{"compound": "non-crystalline Hf0.4Ta0.23Te0.37O2.12", "method": "r2SCAN+rVV10", "remark": "a learned potential made the glass", "harmonic heat capacity at 500 K [kJ/(kg K)]": 0.357, "harmonic heat capacity at 600 K [kJ/(kg K)]": 0.369}
{"compound": "WO3", "space_group": "R-3c, rhombohedral", "expt.": "WO3 (P21/c): band gap = 2.8 eV (approximate)", "method": "DD-PBE0", "computed Eg [eV]": 1.79}
{"compound": "AlSiTe", "space_group": "R-3m, rhombohedral", "method": "HSE06 + spin-orbit coupling", "undoped electrical conductivity over relaxation time at 900 K [×10¹⁸ per Ω m s]": 0.0015}
{"compound": "CaY2O4", "space_group": "Fd-3m, cubic", "method": "DFT-r2SCAN", "static dielectric constant": 12.6}